DFT results

Compound, Symmetry, Method, Formation energy relative to the convex hull [meV per atom], Cohesive energy (E_coh) [eV atom⁻¹], Electronic density of states at the Fermi level N(EF) [per eV per atom], γ_bare [mJ/(mol K²)], ρ_calc [g cm⁻³], Formation energy E_f calculated with spin–orbit coupling (SOC) [eV atom⁻¹]
Ba-Ca-Ag-Sn compound Ba2CaAg3Sn4, P-4m2, DFT (r2SCAN), 110, 3.24, 0.61, 14.5, 6.39, -0.460